Simulation summary

Q: What does r²SCAN give for CaCd2 [Imma]?
A: The zz component of the Ca electric-field-gradient tensor in its principal axis system is -0.58 ×10²¹ V/m², the calcium electric field gradient (EFG) asymmetry parameter is 0.63, the unsigned quadrupole coupling constant (QCC) of Ca is 0.569 MHz, the Ca NQR frequency ν_NQR (highest line) is 0.117 MHz, the zz component of the Cd electric-field-gradient tensor in its principal axis system is 8.41 ×10²¹ V/m² and the cadmium electric field gradient (EFG) asymmetry parameter is 0.31.

Q: What does r2SCAN+rVV10 give for C7H6ClNO4S [P-1]?
A: The zz component of the N electric-field-gradient tensor in its principal axis system is -1.98 ×10²¹ V/m², the nitrogen electric field gradient (EFG) asymmetry parameter is 0.23, the unsigned quadrupole coupling constant (QCC) of N is 0.979 MHz, the N NQR frequency ν_NQR (highest line) is 0.790 MHz, the zz component of the S electric-field-gradient tensor in its principal axis system is -1.74 ×10²¹ V/m² and the sulfur electric field gradient (EFG) asymmetry parameter is 0.38.

Q: What does r²SCAN give for tetragonal KBa2Ta3O10 [P4/mmm, tetragonal]?
A: The zz component of the K electric-field-gradient tensor in its principal axis system is 0.88 ×10²¹ V/m², the potassium electric field gradient (EFG) asymmetry parameter is 0.00, the unsigned quadrupole coupling constant (QCC) of K is 1.29 MHz, the K NQR frequency ν_NQR (highest line) is 0.644 MHz, the zz component of the Ba electric-field-gradient tensor in its principal axis system is 3.27 ×10²¹ V/m² and the barium electric field gradient (EFG) asymmetry parameter is 0.00.

Q: What does r²SCAN give for rhombohedral RbKF2 [R-3m, rhombohedral]?
A: The zz component of the Rb electric-field-gradient tensor in its principal axis system is -2.27 ×10²¹ V/m², the rubidium electric field gradient (EFG) asymmetry parameter is 0.00, the unsigned quadrupole coupling constant (QCC) of Rb is 7.32 MHz, the Rb NQR frequency ν_NQR (highest line) is 3.66 MHz, the zz component of the K electric-field-gradient tensor in its principal axis system is 0.82 ×10²¹ V/m² and the potassium electric field gradient (EFG) asymmetry parameter is 0.00.

Q: What does r²SCAN give for orthorhombic CaYNi4In2 [Pmm2, orthorhombic]?
A: The zz component of the Ca electric-field-gradient tensor in its principal axis system is 1.70 ×10²¹ V/m², the calcium electric field gradient (EFG) asymmetry parameter is 0.25, the unsigned quadrupole coupling constant (QCC) of Ca is 1.68 MHz, the Ca NQR frequency ν_NQR (highest line) is 0.358 MHz, the zz component of the Y electric-field-gradient tensor in its principal axis system is 2.58 ×10²¹ V/m² and the yttrium electric field gradient (EFG) asymmetry parameter is 0.55.

Task: estimate the r²SCAN result for YAgSi [P-62m].
Answer: zz component of the Y electric-field-gradient tensor in its principal axis system 3.49 ×10²¹ V/m², yttrium electric field gradient (EFG) asymmetry parameter 0.52, zz component of the Ag electric-field-gradient tensor in its principal axis system -1.53 ×10²¹ V/m² and silver electric field gradient (EFG) asymmetry parameter 0.02

Q: What does r²SCAN give for orthorhombic LaCuAl2 [Cmcm, orthorhombic]?
A: The zz component of the La electric-field-gradient tensor in its principal axis system is 5.96 ×10²¹ V/m², the lanthanum electric field gradient (EFG) asymmetry parameter is 0.03, the unsigned quadrupole coupling constant (QCC) of La is 29.7 MHz, the La NQR frequency ν_NQR (highest line) is 6.36 MHz, the zz component of the Cu electric-field-gradient tensor in its principal axis system is -0.87 ×10²¹ V/m² and the copper electric field gradient (EFG) asymmetry parameter is 0.98.

Q: What does r²SCAN give for LaFeIn2 [Cmcm]?
A: The zz component of the In electric-field-gradient tensor in its principal axis system is 10.2 ×10²¹ V/m², the indium electric field gradient (EFG) asymmetry parameter is 0.14, the unsigned quadrupole coupling constant (QCC) of In is 190 MHz and the In NQR frequency ν_NQR (highest line) is 31.7 MHz.

Q: What does r²SCAN give for orthorhombic CaAgGe [Imm2, orthorhombic]?
A: The zz component of the Ag electric-field-gradient tensor in its principal axis system is 16.8 ×10²¹ V/m², the silver electric field gradient (EFG) asymmetry parameter is 0.08, the zz component of the Ge electric-field-gradient tensor in its principal axis system is 10.5 ×10²¹ V/m², the germanium electric field gradient (EFG) asymmetry parameter is 0.00, the unsigned quadrupole coupling constant (QCC) of Ge is 49.6 MHz and the Ge NQR frequency ν_NQR (highest line) is 8.26 MHz.

Task: estimate the r2SCAN+rVV10 result for tetragonal BaPtSb [I4_1md, tetragonal].
Answer: zz component of the Ba electric-field-gradient tensor in its principal axis system -1.87 ×10²¹ V/m², barium electric field gradient (EFG) asymmetry parameter 0.74, unsigned quadrupole coupling constant (QCC) of Ba 10.7 MHz, Ba NQR frequency ν_NQR (highest line) 5.80 MHz, zz component of the Sb electric-field-gradient tensor in its principal axis system -10.6 ×10²¹ V/m² and antimony electric field gradient (EFG) asymmetry parameter 0.29

Task: estimate the r²SCAN result for Zr2Ru5Si2Sb [P4/mbm].
Answer: zz component of the Sb electric-field-gradient tensor in its principal axis system 8.12 ×10²¹ V/m², antimony electric field gradient (EFG) asymmetry parameter 0.00, unsigned quadrupole coupling constant (QCC) of Sb 107 MHz and Sb NQR frequency ν_NQR (highest line) 32.0 MHz

Q: What does r²SCAN give for Pb3RuO7 [Cmmm]?
A: The zz component of the Ru electric-field-gradient tensor in its principal axis system is -5.98 ×10²¹ V/m², the ruthenium electric field gradient (EFG) asymmetry parameter is 0.14, the unsigned quadrupole coupling constant (QCC) of Ru is 66.5 MHz and the Ru NQR frequency ν_NQR (highest line) is 19.9 MHz.

Q: What does r2SCAN+rVV10 give for Ag2GaSnSe4 [I-4]?
A: The zz component of the Se electric-field-gradient tensor in its principal axis system is -16.9 ×10²¹ V/m² and the selenium electric field gradient (EFG) asymmetry parameter is 0.82.

Q: What does r²SCAN give for KUO2(SO4)(OH)·H2O [P21/c]?
A: The zz component of the K electric-field-gradient tensor in its principal axis system is 0.92 ×10²¹ V/m², the potassium electric field gradient (EFG) asymmetry parameter is 0.99, the unsigned quadrupole coupling constant (QCC) of K is 1.34 MHz, the K NQR frequency ν_NQR (highest line) is 0.771 MHz, the zz component of the U electric-field-gradient tensor in its principal axis system is 99.3 ×10²¹ V/m² and the uranium electric field gradient (EFG) asymmetry parameter is 0.38.

Q: What does r2SCAN+U+rVV10 give for monoclinic RbHgMnBr5 [C2/c, monoclinic]?
A: The zz component of the Rb electric-field-gradient tensor in its principal axis system is 2.79 ×10²¹ V/m², the rubidium electric field gradient (EFG) asymmetry parameter is 0.59, the unsigned quadrupole coupling constant (QCC) of Rb is 9.01 MHz, the Rb NQR frequency ν_NQR (highest line) is 4.75 MHz, the zz component of the Mn electric-field-gradient tensor in its principal axis system is -1.25 ×10²¹ V/m² and the manganese electric field gradient (EFG) asymmetry parameter is 0.87.

Q: What does r²SCAN give for tetragonal La2Ir4GeP3 [P-4m2, tetragonal]?
A: The zz component of the La electric-field-gradient tensor in its principal axis system is -3.60 ×10²¹ V/m², the lanthanum electric field gradient (EFG) asymmetry parameter is 0.77, the unsigned quadrupole coupling constant (QCC) of La is 17.9 MHz, the La NQR frequency ν_NQR (highest line) is 3.60 MHz, the zz component of the Ge electric-field-gradient tensor in its principal axis system is -8.24 ×10²¹ V/m² and the germanium electric field gradient (EFG) asymmetry parameter is 0.00.

Q: What does r²SCAN give for rhombohedral RbTl2Al3F12 [R-3m, rhombohedral]?
A: The zz component of the Rb electric-field-gradient tensor in its principal axis system is 2.58 ×10²¹ V/m², the rubidium electric field gradient (EFG) asymmetry parameter is 0.00, the unsigned quadrupole coupling constant (QCC) of Rb is 8.32 MHz, the Rb NQR frequency ν_NQR (highest line) is 4.16 MHz, the zz component of the Tl electric-field-gradient tensor in its principal axis system is -14.2 ×10²¹ V/m² and the thallium electric field gradient (EFG) asymmetry parameter is 0.00.

Task: estimate the r2SCAN+rVV10 result for tetragonal LiGa4I5 [I4, tetragonal].
Answer: zz component of the Li electric-field-gradient tensor in its principal axis system 0.034 ×10²¹ V/m², lithium electric field gradient (EFG) asymmetry parameter 0.00, unsigned quadrupole coupling constant (QCC) of Li 0.033 MHz, Li NQR frequency ν_NQR (highest line) 0.017 MHz, zz component of the Ga electric-field-gradient tensor in its principal axis system 0.44 ×10²¹ V/m² and gallium electric field gradient (EFG) asymmetry parameter 0.23

Task: estimate the r²SCAN result for monoclinic HfSn(PO4)2 [C2/m, monoclinic].
Answer: zz component of the Hf electric-field-gradient tensor in its principal axis system -18.8 ×10²¹ V/m², hafnium electric field gradient (EFG) asymmetry parameter 0.25, unsigned quadrupole coupling constant (QCC) of Hf 1533 MHz, Hf NQR frequency ν_NQR (highest line) 327 MHz, zz component of the Sn electric-field-gradient tensor in its principal axis system -9.80 ×10²¹ V/m² and tin electric field gradient (EFG) asymmetry parameter 0.51

Q: What does r2SCAN+rVV10 give for orthorhombic ZrSeI [Pmmn, orthorhombic]?
A: The zz component of the Zr electric-field-gradient tensor in its principal axis system is -2.41 ×10²¹ V/m², the zirconium electric field gradient (EFG) asymmetry parameter is 0.49, the unsigned quadrupole coupling constant (QCC) of Zr is 10.2 MHz, the Zr NQR frequency ν_NQR (highest line) is 2.94 MHz, the zz component of the Se electric-field-gradient tensor in its principal axis system is -0.69 ×10²¹ V/m² and the selenium electric field gradient (EFG) asymmetry parameter is 0.67.

Task: estimate the r²SCAN result for rhombohedral LaNiPtZn [R3m, rhombohedral].
Answer: zz component of the La electric-field-gradient tensor in its principal axis system -10.9 ×10²¹ V/m², lanthanum electric field gradient (EFG) asymmetry parameter 0.00, unsigned quadrupole coupling constant (QCC) of La 54.3 MHz, La NQR frequency ν_NQR (highest line) 11.6 MHz, zz component of the Ni electric-field-gradient tensor in its principal axis system 3.51 ×10²¹ V/m² and nickel electric field gradient (EFG) asymmetry parameter 0.00

Task: estimate the r²SCAN result for tetragonal Hf2RuB2 [P4/mbm, tetragonal].
Answer: zz component of the Hf electric-field-gradient tensor in its principal axis system -8.62 ×10²¹ V/m², hafnium electric field gradient (EFG) asymmetry parameter 0.01, unsigned quadrupole coupling constant (QCC) of Hf 702 MHz, Hf NQR frequency ν_NQR (highest line) 151 MHz, zz component of the Ru electric-field-gradient tensor in its principal axis system 9.80 ×10²¹ V/m² and ruthenium electric field gradient (EFG) asymmetry parameter 0.00

Task: estimate the r2SCAN+rVV10 result for orthorhombic MgPtTe2 [Immm, orthorhombic].
Answer: zz component of the Mg electric-field-gradient tensor in its principal axis system -1.59 ×10²¹ V/m², magnesium electric field gradient (EFG) asymmetry parameter 0.58, unsigned quadrupole coupling constant (QCC) of Mg 7.65 MHz, Mg NQR frequency ν_NQR (highest line) 2.17 MHz, zz component of the Te electric-field-gradient tensor in its principal axis system -29.7 ×10²¹ V/m² and tellurium electric field gradient (EFG) asymmetry parameter 0.41

Task: estimate the r2SCAN+U result for monoclinic Mn2V2O7 [P2_1/c, monoclinic].
Answer: zz component of the Mn electric-field-gradient tensor in its principal axis system 3.49 ×10²¹ V/m², manganese electric field gradient (EFG) asymmetry parameter 0.47, unsigned quadrupole coupling constant (QCC) of Mn 27.9 MHz, Mn NQR frequency ν_NQR (highest line) 8.05 MHz, zz component of the V electric-field-gradient tensor in its principal axis system 5.26 ×10²¹ V/m² and vanadium electric field gradient (EFG) asymmetry parameter 0.62

Task: estimate the r2SCAN+rVV10 result for triclinic C17H12BrFN2O2 [P-1, triclinic].
Answer: zz component of the Br electric-field-gradient tensor in its principal axis system 73.1 ×10²¹ V/m², bromine electric field gradient (EFG) asymmetry parameter 0.08, unsigned quadrupole coupling constant (QCC) of Br 546 MHz, Br NQR frequency ν_NQR (highest line) 273 MHz, zz component of the F electric-field-gradient tensor in its principal axis system 27.2 ×10²¹ V/m² and fluorine electric field gradient (EFG) asymmetry parameter 0.21

Q: What does r2SCAN+rVV10 give for trigonal SrMn2Sb2 [P-3m1, trigonal]?
A: The zz component of the Sr electric-field-gradient tensor in its principal axis system is -0.76 ×10²¹ V/m², the strontium electric field gradient (EFG) asymmetry parameter is 0.00, the unsigned quadrupole coupling constant (QCC) of Sr is 5.58 MHz, the Sr NQR frequency ν_NQR (highest line) is 0.930 MHz, the zz component of the Mn electric-field-gradient tensor in its principal axis system is -1.08 ×10²¹ V/m² and the manganese electric field gradient (EFG) asymmetry parameter is 0.00.

Task: estimate the r2SCAN+rVV10 result for K2CdZr3S8 [R3m].
Answer: zz component of the Cd electric-field-gradient tensor in its principal axis system 1.71 ×10²¹ V/m², cadmium electric field gradient (EFG) asymmetry parameter 0.00, zz component of the Zr electric-field-gradient tensor in its principal axis system 2.68 ×10²¹ V/m², zirconium electric field gradient (EFG) asymmetry parameter 0.68, unsigned quadrupole coupling constant (QCC) of Zr 11.4 MHz and Zr NQR frequency ν_NQR (highest line) 3.18 MHz

Q: What does r2SCAN+rVV10 give for orthorhombic CsRb3I4 [Cmmm, orthorhombic]?
A: The zz component of the Cs electric-field-gradient tensor in its principal axis system is 0.82 ×10²¹ V/m², the cesium electric field gradient (EFG) asymmetry parameter is 0.88, the unsigned quadrupole coupling constant (QCC) of Cs is 0.068 MHz and the Cs NQR frequency ν_NQR (highest line) is 0.013 MHz.

Task: estimate the r²SCAN result for orthorhombic SrFeTa2N4 [Cmcm, orthorhombic].
Answer: zz component of the Sr electric-field-gradient tensor in its principal axis system -5.29 ×10²¹ V/m², strontium electric field gradient (EFG) asymmetry parameter 0.56, unsigned quadrupole coupling constant (QCC) of Sr 39.0 MHz, Sr NQR frequency ν_NQR (highest line) 6.33 MHz, zz component of the Fe electric-field-gradient tensor in its principal axis system 2.55 ×10²¹ V/m² and iron electric field gradient (EFG) asymmetry parameter 0.96

Task: estimate the r²SCAN result for tetragonal Mg5Zn4Al4 [I4/m, tetragonal].
Answer: zz component of the Zn electric-field-gradient tensor in its principal axis system 0.86 ×10²¹ V/m², zinc electric field gradient (EFG) asymmetry parameter 0.22, unsigned quadrupole coupling constant (QCC) of Zn 2.55 MHz, Zn NQR frequency ν_NQR (highest line) 0.757 MHz, zz component of the Al electric-field-gradient tensor in its principal axis system 0.88 ×10²¹ V/m² and aluminum electric field gradient (EFG) asymmetry parameter 0.33

Task: estimate the r2SCAN+rVV10 result for orthorhombic Cs2SnI3Cl [Immm, orthorhombic].
Answer: zz component of the Cs electric-field-gradient tensor in its principal axis system -1.27 ×10²¹ V/m², cesium electric field gradient (EFG) asymmetry parameter 0.33, unsigned quadrupole coupling constant (QCC) of Cs 0.106 MHz, Cs NQR frequency ν_NQR (highest line) 0.022 MHz, zz component of the Sn electric-field-gradient tensor in its principal axis system 4.06 ×10²¹ V/m² and tin electric field gradient (EFG) asymmetry parameter 0.81

Task: estimate the r2SCAN+rVV10 result for monoclinic CsIn5Te8 [C2/m, monoclinic].
Answer: zz component of the Cs electric-field-gradient tensor in its principal axis system -5.49 ×10²¹ V/m², cesium electric field gradient (EFG) asymmetry parameter 0.46, unsigned quadrupole coupling constant (QCC) of Cs 0.455 MHz and Cs NQR frequency ν_NQR (highest line) 0.095 MHz